* La2MgAl2 [P4/mbm]: DFT-r2SCAN formation energy relative to the convex hull 77 meV/atom, cohesion energy 3.67 eV/atom, DOS at E_F 0.95 per eV per atom, band-structure Sommerfeld coefficient γ_band 11.20 mJ/(mol K²), theoretical density 4.17 g/cm³
* NiAuZn4 [C2/m]: DFT-r2SCAN formation energy relative to the convex hull 49 meV/atom, cohesion energy 2.49 eV/atom, DOS at E_F 0.32 per eV per atom, band-structure Sommerfeld coefficient γ_band 4.56 mJ/(mol K²), theoretical density 10.44 g/cm³, formation energy E_f calculated with spin–orbit coupling (SOC) -0.172 eV/atom
* YNbSn [P4/nmm], (100) surface, 4.2 Å film: PBEsol+DMFT coefficient of the T-linear term in the electronic heat capacity 12.081 mJ/(mol K²)
* PrRu2Si2 [I4/mmm]: DFT-r2SCAN formation energy relative to the convex hull 0.0 meV/atom, DOS at E_F 0.41 per eV per atom, band-structure Sommerfeld coefficient γ_band 4.85 mJ/(mol K²), theoretical density 7.57 g/cm³